First-principles data

Zn4OS3 (space group P-43m), holes in the valence band; HSE06 + spin-orbit coupling; Seebeck coefficient at 900 K (doping 1e+18 per cm³): 786 μV/K; Seebeck coefficient at 900 K (doping 1e+19 per cm³): 588 μV/K; Seebeck coefficient at 900 K (doping 1e+20 per cm³): 391 μV/K; Seebeck coefficient at 900 K (doping 1e+21 per cm³): 207 μV/K
BiYO3 (space group C2/m), negative charge carriers (e⁻); HSE06 + spin-orbit coupling; Seebeck coefficient at 900 K (doping 1e+18 per cm³): -690 μV/K; Seebeck coefficient at 900 K (doping 1e+19 per cm³): -492 μV/K; Seebeck coefficient at 900 K (doping 1e+20 per cm³): -297 μV/K; Seebeck coefficient at 900 K (doping 1e+21 per cm³): -129 μV/K
orthorhombic dicalcium germanide, holes in the valence band; r2SCAN + spin-orbit coupling (remark: The undoped crystal's own electrons and holes change the coefficient by 10 μV/K or more up to 10¹⁸ per cm³ at 600 K and up to 10¹⁹ at 900 K, and the second set's often at heavier doping and lower temperature too. Those values, of which some even have their sign reversed, hang on the gap, and on giving electrons and holes the same relaxation time. r2SCAN usually makes a gap too narrow. HSE06 gives these bands a gap of 0.74 eV); Seebeck coefficient at 900 K (doping 1e+18 per cm³): -50 μV/K; Seebeck coefficient at 900 K (doping 1e+19 per cm³): 350 μV/K; Seebeck coefficient at 900 K (doping 1e+20 per cm³): 233 μV/K; Seebeck coefficient at 900 K (doping 1e+21 per cm³): 93 μV/K
TiLa2BaN4 (space group Cmcm), negative charge carriers (e⁻); r2SCAN + spin-orbit coupling; Seebeck coefficient at 900 K (doping 1e+18 per cm³): -652 μV/K; Seebeck coefficient at 900 K (doping 1e+19 per cm³): -457 μV/K; Seebeck coefficient at 900 K (doping 1e+20 per cm³): -264 μV/K; Seebeck coefficient at 900 K (doping 1e+21 per cm³): -96 μV/K
Y2Si(PO4)2(P2O7) (space group P21212), electrons; HSE06 + spin-orbit coupling; Seebeck coefficient at 900 K (doping 1e+18 per cm³): -558 μV/K; Seebeck coefficient at 900 K (doping 1e+19 per cm³): -361 μV/K; Seebeck coefficient at 900 K (doping 1e+20 per cm³): -176 μV/K
AlMg2AgTe4 (space group I-42m), holes in the valence band; r2SCAN + spin-orbit coupling; Seebeck coefficient at 900 K (doping 1e+18 per cm³): 694 μV/K; Seebeck coefficient at 900 K (doping 1e+19 per cm³): 497 μV/K; Seebeck coefficient at 900 K (doping 1e+20 per cm³): 303 μV/K; Seebeck coefficient at 900 K (doping 1e+21 per cm³): 129 μV/K
hexagonal GaYO3 (space group P63cm), negative charge carriers (e⁻); r2SCAN + spin-orbit coupling; Seebeck coefficient at 900 K (doping 1e+18 per cm³): -523 μV/K; Seebeck coefficient at 900 K (doping 1e+19 per cm³): -327 μV/K; Seebeck coefficient at 900 K (doping 1e+20 per cm³): -150 μV/K
Ag3YTe3 (space group R-3), negative charge carriers (e⁻); r2SCAN + spin-orbit coupling (remark: The undoped crystal's own electrons and holes change the coefficient by 10 μV/K or more up to 10¹⁸ per cm³ at 900 K, and the second set's often at heavier doping and lower temperature too. Those values hang on the gap, and on giving electrons and holes the same relaxation time. r2SCAN usually makes a gap too narrow. HSE06 gives these bands a gap of 1.48 eV); Seebeck coefficient at 900 K (doping 1e+18 per cm³): -710 μV/K; Seebeck coefficient at 900 K (doping 1e+19 per cm³): -531 μV/K; Seebeck coefficient at 900 K (doping 1e+20 per cm³): -336 μV/K; Seebeck coefficient at 900 K (doping 1e+21 per cm³): -152 μV/K
TbKS2 (space group R-3m), holes in the valence band; r2SCAN + spin-orbit coupling; Seebeck coefficient at 900 K (doping 1e+18 per cm³): 714 μV/K; Seebeck coefficient at 900 K (doping 1e+19 per cm³): 516 μV/K; Seebeck coefficient at 900 K (doping 1e+20 per cm³): 323 μV/K; Seebeck coefficient at 900 K (doping 1e+21 per cm³): 160 μV/K
Hg3AsS4Cl (space group P63mc), holes in the valence band; r2SCAN + spin-orbit coupling; Seebeck coefficient at 900 K (doping 1e+18 per cm³): 737 μV/K; Seebeck coefficient at 900 K (doping 1e+19 per cm³): 539 μV/K; Seebeck coefficient at 900 K (doping 1e+20 per cm³): 340 μV/K; Seebeck coefficient at 900 K (doping 1e+21 per cm³): 139 μV/K
Tl2PdSe2 (space group Pbam), electrons; r2SCAN + spin-orbit coupling (remark: The undoped crystal's own electrons and holes change the coefficient by 10 μV/K or more up to 10²⁰ per cm³ at 300 K, up to 10²¹ at 600 K and up to 10²¹ at 900 K, and the second set's often at heavier doping and lower temperature too. Those values hang on the overlap, and on giving electrons and holes the same relaxation time. r2SCAN can close a real gap. HSE06 gives these bands a gap of 0.11 eV); Seebeck coefficient at 900 K (doping 1e+18 per cm³): -50 μV/K; Seebeck coefficient at 900 K (doping 1e+19 per cm³): -52 μV/K; Seebeck coefficient at 900 K (doping 1e+20 per cm³): -67 μV/K; Seebeck coefficient at 900 K (doping 1e+21 per cm³): -99 μV/K
Zr3Ba4O10 (space group I4/mmm), holes in the valence band; r2SCAN + spin-orbit coupling; Seebeck coefficient at 900 K (doping 1e+18 per cm³): 852 μV/K; Seebeck coefficient at 900 K (doping 1e+19 per cm³): 653 μV/K; Seebeck coefficient at 900 K (doping 1e+20 per cm³): 455 μV/K; Seebeck coefficient at 900 K (doping 1e+21 per cm³): 258 μV/K
GaBiSr2O6 (space group I4/m), negative charge carriers (e⁻); r2SCAN + spin-orbit coupling (remark: The undoped crystal's own electrons and holes change the coefficient by 10 μV/K or more up to 10¹⁸ per cm³ at 900 K, and the second set's often at heavier doping and lower temperature too. Those values hang on the gap, and on giving electrons and holes the same relaxation time. r2SCAN usually makes a gap too narrow. HSE06 gives these bands a gap of 1.80 eV); Seebeck coefficient at 900 K (doping 1e+18 per cm³): -469 μV/K; Seebeck coefficient at 900 K (doping 1e+19 per cm³): -307 μV/K; Seebeck coefficient at 900 K (doping 1e+20 per cm³): -134 μV/K
Li8N2Se (space group I41md), negative charge carriers (e⁻); r2SCAN + spin-orbit coupling; Seebeck coefficient at 900 K (doping 1e+18 per cm³): -524 μV/K; Seebeck coefficient at 900 K (doping 1e+19 per cm³): -329 μV/K; Seebeck coefficient at 900 K (doping 1e+20 per cm³): -165 μV/K; Seebeck coefficient at 900 K (doping 1e+21 per cm³): -100 μV/K
defect chalcopyrite Al2HgTe4, holes in the valence band; r2SCAN + spin-orbit coupling; Seebeck coefficient at 900 K (doping 1e+18 per cm³): 667 μV/K; Seebeck coefficient at 900 K (doping 1e+19 per cm³): 472 μV/K; Seebeck coefficient at 900 K (doping 1e+20 per cm³): 285 μV/K; Seebeck coefficient at 900 K (doping 1e+21 per cm³): 126 μV/K
AuAgBaSe2 (space group Cmme), negative charge carriers (e⁻); r2SCAN + spin-orbit coupling (remark: The undoped crystal's own electrons and holes change the coefficient by 10 μV/K or more up to 10¹⁸ per cm³ at 900 K, and the second set's often at heavier doping and lower temperature too. Those values hang on the gap, and on giving electrons and holes the same relaxation time. r2SCAN usually makes a gap too narrow. HSE06 gives these bands a gap of 1.26 eV); Seebeck coefficient at 900 K (doping 1e+18 per cm³): -546 μV/K; Seebeck coefficient at 900 K (doping 1e+19 per cm³): -472 μV/K; Seebeck coefficient at 900 K (doping 1e+20 per cm³): -281 μV/K; Seebeck coefficient at 900 K (doping 1e+21 per cm³): -116 μV/K
cubic double perovskite AlSr2SbO6, negative charge carriers (e⁻); r2SCAN + spin-orbit coupling; Seebeck coefficient at 900 K (doping 1e+18 per cm³): -495 μV/K; Seebeck coefficient at 900 K (doping 1e+19 per cm³): -300 μV/K; Seebeck coefficient at 900 K (doping 1e+20 per cm³): -126 μV/K
Sb4Se3 (space group R-3m), negative charge carriers (e⁻); HSE06 + spin-orbit coupling; Seebeck coefficient at 900 K (doping 1e+18 per cm³): 12 μV/K; Seebeck coefficient at 900 K (doping 1e+19 per cm³): 11 μV/K; Seebeck coefficient at 900 K (doping 1e+21 per cm³): -80 μV/K
Pt3MgO6 (space group Cmmm), holes in the valence band; HSE06 + spin-orbit coupling; Seebeck coefficient at 900 K (doping 1e+18 per cm³): 664 μV/K; Seebeck coefficient at 900 K (doping 1e+19 per cm³): 529 μV/K; Seebeck coefficient at 900 K (doping 1e+20 per cm³): 330 μV/K; Seebeck coefficient at 900 K (doping 1e+21 per cm³): 118 μV/K
Sc4OsCl4 (space group C2/c), electrons; r2SCAN + spin-orbit coupling (remark: The undoped crystal's own electrons and holes change the coefficient by 10 μV/K or more up to 10¹⁹ per cm³ at 600 K and up to 10²⁰ at 900 K, and the second set's often at heavier doping and lower temperature too. Those values, of which some even have their sign reversed, hang on the gap, and on giving electrons and holes the same relaxation time. r2SCAN usually makes a gap too narrow. HSE06 gives these bands a gap of 1.30 eV; The electrons are so heavy that they may hop rather than move in bands, which the calculation assumes); Seebeck coefficient at 900 K (doping 1e+18 per cm³): 213 μV/K; Seebeck coefficient at 900 K (doping 1e+20 per cm³): -368 μV/K; Seebeck coefficient at 900 K (doping 1e+21 per cm³): -234 μV/K
MgPdF6 (space group R-3), electrons; r2SCAN + spin-orbit coupling (remark: The electrons are so heavy that they may hop rather than move in bands, which the calculation assumes); Seebeck coefficient at 900 K (doping 1e+18 per cm³): -879 μV/K; Seebeck coefficient at 900 K (doping 1e+19 per cm³): -680 μV/K; Seebeck coefficient at 900 K (doping 1e+20 per cm³): -482 μV/K; Seebeck coefficient at 900 K (doping 1e+21 per cm³): -282 μV/K
Mg6Ge2Si (space group Immm), holes in the valence band; HSE06 + spin-orbit coupling; Seebeck coefficient at 900 K (doping 1e+18 per cm³): -6 μV/K; Seebeck coefficient at 900 K (doping 1e+19 per cm³): 267 μV/K; Seebeck coefficient at 900 K (doping 1e+20 per cm³): 284 μV/K; Seebeck coefficient at 900 K (doping 1e+21 per cm³): 118 μV/K
TlKO2 (space group R-3m), holes in the valence band; r2SCAN + spin-orbit coupling (remark: The undoped crystal's own electrons and holes change the coefficient by 10 μV/K or more up to 10¹⁸ per cm³ at 900 K, and the second set's often at heavier doping and lower temperature too. Those values hang on the gap, and on giving electrons and holes the same relaxation time. r2SCAN usually makes a gap too narrow. HSE06 gives these bands a gap of 2.04 eV); Seebeck coefficient at 900 K (doping 1e+18 per cm³): 782 μV/K; Seebeck coefficient at 900 K (doping 1e+19 per cm³): 692 μV/K; Seebeck coefficient at 900 K (doping 1e+20 per cm³): 495 μV/K; Seebeck coefficient at 900 K (doping 1e+21 per cm³): 298 μV/K
SrSbSe2F (space group P4/nmm), holes in the valence band; HSE06 + spin-orbit coupling; Seebeck coefficient at 900 K (doping 1e+18 per cm³): -13 μV/K; Seebeck coefficient at 900 K (doping 1e+20 per cm³): 82 μV/K
Hf3Sr4O10 (space group I4/mmm), holes in the valence band; r2SCAN + spin-orbit coupling; Seebeck coefficient at 900 K (doping 1e+18 per cm³): 840 μV/K; Seebeck coefficient at 900 K (doping 1e+19 per cm³): 642 μV/K; Seebeck coefficient at 900 K (doping 1e+20 per cm³): 444 μV/K; Seebeck coefficient at 900 K (doping 1e+21 per cm³): 251 μV/K
Al3YSrO7 (space group Cmm2), negative charge carriers (e⁻); HSE06 + spin-orbit coupling; Seebeck coefficient at 900 K (doping 1e+18 per cm³): -536 μV/K; Seebeck coefficient at 900 K (doping 1e+19 per cm³): -340 μV/K; Seebeck coefficient at 900 K (doping 1e+20 per cm³): -158 μV/K
calcium hydride iodide (space group P4/nmm), negative charge carriers (e⁻); r2SCAN + spin-orbit coupling; Seebeck coefficient at 900 K (doping 1e+18 per cm³): -641 μV/K; Seebeck coefficient at 900 K (doping 1e+19 per cm³): -444 μV/K; Seebeck coefficient at 900 K (doping 1e+20 per cm³): -256 μV/K; Seebeck coefficient at 900 K (doping 1e+21 per cm³): -121 μV/K
GeNb3S6 (space group P63/mcm), holes in the valence band; HSE06 + spin-orbit coupling; Seebeck coefficient at 900 K (doping 1e+18 per cm³): 31 μV/K; Seebeck coefficient at 900 K (doping 1e+19 per cm³): 31 μV/K; Seebeck coefficient at 900 K (doping 1e+20 per cm³): 30 μV/K; Seebeck coefficient at 900 K (doping 1e+21 per cm³): 25 μV/K
Ta2La3N5Se2 (space group I4/mmm), holes in the valence band; HSE06 + spin-orbit coupling; Seebeck coefficient at 900 K (doping 1e+18 per cm³): 127 μV/K; Seebeck coefficient at 900 K (doping 1e+19 per cm³): 405 μV/K; Seebeck coefficient at 900 K (doping 1e+20 per cm³): 231 μV/K; Seebeck coefficient at 900 K (doping 1e+21 per cm³): 105 μV/K
Ag4TeO5 (space group I4/m), electrons; HSE06 + spin-orbit coupling; Seebeck coefficient at 900 K (doping 1e+18 per cm³): -428 μV/K; Seebeck coefficient at 900 K (doping 1e+19 per cm³): -346 μV/K; Seebeck coefficient at 900 K (doping 1e+20 per cm³): -167 μV/K
SnTi9O20 (space group C2/m), holes in the valence band; HSE06 + spin-orbit coupling; Seebeck coefficient at 900 K (doping 1e+18 per cm³): 706 μV/K; Seebeck coefficient at 900 K (doping 1e+19 per cm³): 508 μV/K; Seebeck coefficient at 900 K (doping 1e+20 per cm³): 311 μV/K; Seebeck coefficient at 900 K (doping 1e+21 per cm³): 127 μV/K
Ge2As2Se5 (space group P-3m1), negative charge carriers (e⁻); r2SCAN + spin-orbit coupling (remark: The undoped crystal's own electrons and holes change the coefficient by 10 μV/K or more up to 10¹⁸ per cm³ at 600 K and up to 10¹⁹ at 900 K, and the second set's often at heavier doping and lower temperature too. Those values hang on the gap, and on giving electrons and holes the same relaxation time. r2SCAN usually makes a gap too narrow. HSE06 gives these bands a gap of 0.70 eV); Seebeck coefficient at 900 K (doping 1e+19 per cm³): -180 μV/K; Seebeck coefficient at 900 K (doping 1e+20 per cm³): -259 μV/K; Seebeck coefficient at 900 K (doping 1e+21 per cm³): -134 μV/K